r2SCAN+rVV10 run on Ba3OS2 (P-3m1) finished: energy above hull = 77 meV/atom, cohesive energy = 5.11 eV/atom, density = 4.83 g/cm³
DFT-r2SCAN run on RhPd3In4 (P4/mmm) finished: mean Bader charge (Rh) = -0.70 e, mean Bader charge (Pd) = -0.61 e, mean Bader charge (In) = 0.64 e
DFT-r2SCAN run on ordered Y2PSe0.5S0.5 (P2/m) finished: elastic constant (C46) = 22.1 GPa
DFT-r2SCAN run on AgCu2VSe4 (P-42m), at 600 K finished: median free path (heat carriers) = 43 nm, median speed (heat carriers) = 1.5 km/s, median lifetime (heat carriers) = 23 ps